Task: estimate the r²SCAN result for Nb₂VGa₂ (P4/mbm, No. 127).
Answer: nearest neighbours (Ga–Ga) 2.45 Å, nearest neighbours (Nb–Ga) 2.58 Å and nearest neighbours (V–Ga) 2.63 Å

Task: estimate the r²SCAN result for AgAl(SeO₄)₂ (C2/m, No. 12).
Answer: nearest neighbours (Se–O) 1.61 Å, nearest neighbours (Al–O) 1.85 Å and nearest neighbours (Ag–O) 2.45 Å

Task: estimate the r²SCAN+rVV10 result for C₅H₁₈B₉N (P1̄, No. 2).
Answer: nearest neighbours (C–H) 1.08 Å, nearest neighbours (H–B) 1.19 Å and nearest neighbours (C–N) 1.35 Å

Task: estimate the r²SCAN result for CaRhZn₁₁ (C2/m, No. 12).
Answer: nearest neighbours (Rh–Zn) 2.54 Å, nearest neighbours (Zn–Zn) 2.54 Å and nearest neighbours (Ca–Zn) 3.13 Å

Task: estimate the r²SCAN result for CaAu3Bi (Cmcm).
Answer: nearest neighbours (Au–Au) 2.67 Å, nearest neighbours (Au–Bi) 3.00 Å and nearest neighbours (Ca–Au) 3.20 Å

Task: estimate the r²SCAN+rVV10 result for GeSiSe3 (P-31m).
Answer: nearest neighbours (Si–Se) 2.27 Å and nearest neighbours (Ge–Se) 2.73 Å

Q: What does r²SCAN give for NaNiNpS3 (Cmcm)?
A: The nearest neighbours (Ni–S) is 2.27 Å, the nearest neighbours (Np–S) is 2.71 Å and the nearest neighbours (Na–S) is 3.00 Å.

Task: estimate the r²SCAN result for W₂MoNiB₃ (Cmcm, No. 63).
Answer: nearest neighbours (B–B) 1.87 Å, nearest neighbours (Ni–B) 2.08 Å, nearest neighbours (W–B) 2.30 Å and nearest neighbours (Mo–B) 2.35 Å

Task: estimate the r²SCAN result for Y₂Pt₅B (Cm, No. 8).
Answer: nearest neighbours (Pt–B) 2.08 Å and nearest neighbours (Y–Pt) 2.86 Å

Task: estimate the r²SCAN result for Hf₄ZnSnC₂ (P6̄m2, No. 187).
Answer: nearest neighbours (Hf–C) 2.27 Å, nearest neighbours (Hf–Zn) 2.96 Å and nearest neighbours (Hf–Sn) 3.07 Å

Q: What does r²SCAN give for VP₄ (C2/c, No. 15)?
A: The nearest neighbours (P–P) is 2.18 Å and the nearest neighbours (V–P) is 2.37 Å.

Task: estimate the r²SCAN+U+rVV10 result for RbCaMn2Br8 (P-3).
Answer: nearest neighbours (Mn–Br) 2.44 Å, nearest neighbours (Ca–Br) 2.86 Å and nearest neighbours (Rb–Br) 3.85 Å

Task: estimate the r²SCAN result for MgTa₂Ir₂ (P4/mbm, No. 127).
Answer: nearest neighbours (Ta–Ir) 2.67 Å and nearest neighbours (Mg–Mg) 2.96 Å

Q: What does r²SCAN give for NaRhSi₂O₆ (C2/c, No. 15)?
A: The nearest neighbours (Si–O) is 1.59 Å, the nearest neighbours (Rh–O) is 2.02 Å and the nearest neighbours (Na–O) is 2.32 Å.

Task: estimate the r²SCAN result for AgZn₄In (F4̄3m, No. 216).
Answer: nearest neighbours (Zn–Zn) 2.58 Å, nearest neighbours (Ag–Zn) 3.04 Å and nearest neighbours (Zn–In) 3.04 Å

Q: What does r²SCAN give for NbPd5Pt6 (Immm)?
A: The nearest neighbours (Pd–Pt) is 2.74 Å, the nearest neighbours (Nb–Pt) is 2.75 Å, the nearest neighbours (Pd–Pd) is 2.75 Å and the nearest neighbours (Pt–Pt) is 2.76 Å.